Computed values

At the HISS level, ZnGaSnAs₃ (Imm2) shows a computed smallest valence-to-conduction band gap at the same k-point of 0.940 eV and a hole conductivity effective mass (directional harmonic mean) of 0.130 m₀. According to r²SCAN, the 99Ru Mössbauer spectrum of DyRu₄B₄ (I4₁/acd) has a Ru isomer shift relative to Ru metal of -0.22 mm/s, a Ru Mössbauer quadrupole coupling constant e²qQ of -0.44 mm/s, a zz component of the Ru electric-field-gradient tensor in its principal axis system of -5.67 ×10²¹ V/m² and a Ru-site field-gradient asymmetry parameter of 0.87. At the r2SCAN+rVV10 with HSE06 band edges level, N incorporated on the Se sublattice (N_Se) in monoclinic InSe (C2/m) shows a photoluminescence linewidth at 300 K for recombination of a conduction-band electron with the defect in charge state 0 of 0.36 eV. According to r²SCAN, Sr₂LuBiO₆ (P2₁/c) has a density of 7.50 g/cm³, an energy above the lowest-energy combination of other phases of -55 meV per atom and an E_coh of 5.40 eV/atom. According to r2SCAN+D3(BJ), Mo2ReS4Se2 (P3m1) has a mean density of states in a window of roughly ±0.2 eV centred on E_F of 0.296 states/eV per atom. At the r2SCAN+rVV10 level, C24H26N2O14Zn2 (P-1) shows a ⟨V_Bader⟩(N) of 13.6 Å³, a ⟨V_Bader⟩(H) of 4.3 Å³, a ⟨V_Bader⟩(Zn) of 10.8 Å³, a ⟨V_Bader⟩(C) of 8.5 Å³ and a ⟨V_Bader⟩(O) of 16.8 Å³. At the r2SCAN+SOC level, electrons in the conduction band of ordered Sn₀.₂₅Ge₀.₇₅O₂ (Immm) shows a Seebeck coefficient at 300 K and a carrier concentration of 1e+18 cm⁻³ of -314 μV K⁻¹, a Seebeck coefficient at 300 K and a carrier concentration of 1e+19 cm⁻³ of -136 μV K⁻¹ and a Seebeck coefficient at 300 K and a carrier concentration of 1e+20 cm⁻³ of -36 μV K⁻¹. At the r²SCAN level, Sc₆Pd₅Ga (Cmmm) shows a zz component of the Ga electric-field-gradient tensor in its principal axis system of -1.24 ×10²¹ V/m², a Ga-site field-gradient asymmetry parameter of 0.27, an absolute value of the nuclear quadrupole coupling constant of gallium of 5.14 MHz and a highest-frequency Ga NQR line of 2.60 MHz. According to r2SCAN+D4, AgCu₈ (R-3) has an atomic volume of 12 Å^3/atom. According to r2SCAN+U, PbCo₃(CO₃)₄ (R32) has a Co-projected spin moment magnitude from a calculation with spin-orbit coupling of 2.63 μ_B and a net spin magnetisation including spin-orbit coupling of 3.00 μB per formula unit. At the r2SCAN+rVV10 level, the SnSO₄ (001) surface (Pnma) (outermost layer O, subsurface O and S) shows a half the trace of the surface stress tensor (tensile positive) of 0.2 N/m. At the LDA level, Au3TaSe4 (Ima2) shows a computed bandgap of 0.0 eV. At the r2SCAN+rVV10 level, ZnInAlTeSe₃ (P1) shows an atomic volume of 27 Å^3/atom. According to PET-OMAD-S (machine-learned potential), Ti₃Mo₃C₄N₂ (P4mm) has an atomic volume of 10 Å^3/atom. According to r²SCAN, La₂Rh₃Sn₅ (Ibam) has a one-dimensional rms displacement of La atoms at 298 K of 0.093 Å, a one-dimensional rms displacement of Rh atoms at 298 K of 0.091 Å and a one-dimensional rms displacement of Sn atoms at 298 K of 0.087 Å. According to r²SCAN, Ca₂WN₃ (P-1) (absolute temperature 300 K) has a phononic part of the thermal conductivity of 3.1 W/(m K), a lattice thermal conductivity κ_pure of isotopically pure material of 3.2 W/(m K), a lattice thermal conductivity at a grain size of 100 nm of 2.4 W/(m K), a thermal diffusivity of the lattice of 1.5 mm²/s, a constant-volume volumetric heat capacity ρc_v of 2.15 MJ/(m³ K) and a heat-capacity-weighted mean anharmonic linewidth relative to frequency (%) of 3.3. According to r²SCAN, the (0001) surface of LaRu3Si2 (P6/mmm) (ending in half a plane of LaSi2 over 3 Ru) has a vertical relaxation of surface lanthanum (negative towards the centre of the slab) of -0.09 Å and a vertical relaxation of surface silicon (negative towards the centre of the slab) of -0.16 Å. According to an estimate of Ce³⁺'s light (r2SCAN+U ΔSCF and a learned potential's force constants, scaled to measurement), LaGdCl₆ (R3) has an estimated Ce³⁺ 5d→4f emission energy of 3.51 eV. According to r2SCAN+rVV10, Tl₃RuBr₆ (P2₁/c) has a 6s orbital population per Tl atom (occupied states) of 1.9, an occupied Tl 6s band center relative to the valence band maximum of -4.37 eV, a 6p orbital population per Tl atom (occupied states) of 0.9, a 4d orbital population per Ru atom (occupied states) of 6.8, an occupied Ru 4d band center relative to the valence band maximum of -2.22 eV and a 4p orbital population per Br atom (occupied states) of 5.3. According to r²SCAN, Sc₂Pd₂Si₃ (Cmcm) has an absorption cross section per particle volume (C_abs/V) for a small sphere immersed in water, 400 to 700 nm of 14 μm²/μm³ and an absorption cross section per particle volume (C_abs/V) for a small sphere immersed in water, 700 to 1350 nm of 5.1 μm²/μm³. According to PBEsol, Cd₂Zn₄S₃Se₃ (P3m1) has a computed bandgap of 0.6 eV. At the r2SCAN+U level, Ca₂LaCu₂GaO₇ (Ima2) shows an energy above the convex hull of 48 meV per atom and a density of 5.26 g/cm³. According to r2SCAN+SOC, K₂P₂S₆ (Immm) has a σ_a/τ (undoped, 900 K) of 0.00015 ×10¹⁸ per Ω m s, an intrinsic σ/τ along b at 900 K of 2.1e-05 ×10¹⁸ per Ω m s and a conductivity-to-relaxation-time ratio (undoped, c direction, 900 K) of 0.00011 ×10¹⁸ per Ω m s. According to r²SCAN, LaAlGe₂ (P-3m1) has a modulus of rigidity (G) of 28.4 GPa, an elastic modulus (E) of 75.2 GPa, a Poisson ratio (ν) of 0.32, a density of 5.60 g/cm³, a hydrostatic bulk modulus of 71.2 GPa and a universal anisotropy factor A_U of 2.3. At the r2SCAN with HSE06 band edges level, TiAl on Ge(111) (remark: this method failed its lab check) shows an n-SBH of 0.50 eV and a p-SBH of 0.15 eV. According to r2SCAN shifted to the HSE06 gap, BaSr₂V₂O₈ (R-3m) has a static refractive index n(0) of 1.96, an electronic part of the relative permittivity (ε_el) of 3.84, an index of refraction at 589 nm of 2.00, a long-wavelength refractive-index anisotropy of 0.023, a birefringence Δn at 589 nm of 0.025 and an Abbe number V_d of 33. According to r²SCAN, CdGaSbS (R3m) (-0.8% equibiaxial strain in (11-20)) has an atomic volume of 27 Å^3/atom. At the HSE06 level, TaV₂MoO₆ (R3) shows a computed bandgap of 2.2 eV. At the HSE06 level, CaS₂ (I4/mcm) shows a computed bandgap of 2.1 eV. According to r²SCAN, RbEu(SO₄)₂ (C2/c) has a computed smallest direct gap of 0.54 eV. According to r2SCAN+rVV10, TlInTe (P3m1) has an incompressibility of 25 GPa. According to r²SCAN, Ca₂ZnCrN₄ (Pmn2₁) (remark: elastically unstable) has an elastic tensor component C11 of 232 GPa, an elastic tensor component C12 of 83.2 GPa, an elastic tensor component C13 of 64.8 GPa, an elastic tensor component C22 of 204 GPa, an elastic tensor component C23 of 77.5 GPa and an elastic tensor component C33 of 190 GPa.